r2SCAN+rVV10 run on Ba3InP3 (Cmce) finished: 11 component of the elastic stiffness tensor in Voigt notation = 72.6 GPa, 12 component of the elastic stiffness tensor in Voigt notation = 32.4 GPa, 13 component of the elastic stiffness tensor in Voigt notation = 22.4 GPa, 22 component of the elastic stiffness tensor in Voigt notation = 65.2 GPa, 23 component of the elastic stiffness tensor in Voigt notation = 33.9 GPa, 33 component of the elastic stiffness tensor in Voigt notation = 82.2 GPa
r2SCAN run on Mo5Pt4 (I4/mmm) finished: 11 component of the elastic stiffness tensor in Voigt notation = 441 GPa, 12 component of the elastic stiffness tensor in Voigt notation = 136 GPa, 13 component of the elastic stiffness tensor in Voigt notation = 244 GPa, 33 component of the elastic stiffness tensor in Voigt notation = 374 GPa, 44 component of the elastic stiffness tensor in Voigt notation = 172 GPa, 66 component of the elastic stiffness tensor in Voigt notation = 63.9 GPa
r2SCAN run on Y6As2PSe3 (C2/m) finished: 11 component of the elastic stiffness tensor in Voigt notation = 179 GPa, 12 component of the elastic stiffness tensor in Voigt notation = 29.2 GPa, 13 component of the elastic stiffness tensor in Voigt notation = 32.9 GPa, 22 component of the elastic stiffness tensor in Voigt notation = 153 GPa, 23 component of the elastic stiffness tensor in Voigt notation = 68.8 GPa, 33 component of the elastic stiffness tensor in Voigt notation = 144 GPa
r2SCAN run on Y3PdPt2InSn2 (Amm2) finished: 44 component of the elastic stiffness tensor in Voigt notation = 54.7 GPa, 55 component of the elastic stiffness tensor in Voigt notation = 64.7 GPa, 66 component of the elastic stiffness tensor in Voigt notation = 65.5 GPa
r2SCAN run on ScRu6Al5 (Immm) finished: 44 component of the elastic stiffness tensor in Voigt notation = 115 GPa, 55 component of the elastic stiffness tensor in Voigt notation = 81.4 GPa, 66 component of the elastic stiffness tensor in Voigt notation = 110 GPa
r2SCAN+rVV10 run on BaGdCl5 (C2/c) finished: 46 component of the elastic stiffness tensor in Voigt notation = 4.9 GPa
r2SCAN run on half-Heusler TiCoSb (F-43m) finished: 11 component of the elastic stiffness tensor in Voigt notation = 290 GPa, 12 component of the elastic stiffness tensor in Voigt notation = 87.2 GPa, 44 component of the elastic stiffness tensor in Voigt notation = 75.4 GPa
r2SCAN+U run on Cr(BF4)F (C2/c) finished: 46 component of the elastic stiffness tensor in Voigt notation = -0.2 GPa
r2SCAN run on La3Ni3Cu (Cmcm) finished: 44 component of the elastic stiffness tensor in Voigt notation = 20.5 GPa, 55 component of the elastic stiffness tensor in Voigt notation = 8.2 GPa, 66 component of the elastic stiffness tensor in Voigt notation = 15.2 GPa
r2SCAN+U and HSE06 run on LaNiTeO6 (C2) finished: 11 component of the elastic stiffness tensor in Voigt notation = 238 GPa, 12 component of the elastic stiffness tensor in Voigt notation = 110 GPa, 13 component of the elastic stiffness tensor in Voigt notation = 96.0 GPa, 22 component of the elastic stiffness tensor in Voigt notation = 255 GPa, 23 component of the elastic stiffness tensor in Voigt notation = 94.0 GPa, 33 component of the elastic stiffness tensor in Voigt notation = 191 GPa
r2SCAN run on YNiSn (P-62m) finished: 11 component of the elastic stiffness tensor in Voigt notation = 178 GPa, 12 component of the elastic stiffness tensor in Voigt notation = 55.6 GPa, 13 component of the elastic stiffness tensor in Voigt notation = 74.6 GPa, 33 component of the elastic stiffness tensor in Voigt notation = 147 GPa, 44 component of the elastic stiffness tensor in Voigt notation = 70.2 GPa
PBEsol run on weberite-type Gd3NbO7 (C2221) finished: 44 component of the elastic stiffness tensor in Voigt notation = 95.6 GPa, 55 component of the elastic stiffness tensor in Voigt notation = 83.1 GPa, 66 component of the elastic stiffness tensor in Voigt notation = 66.6 GPa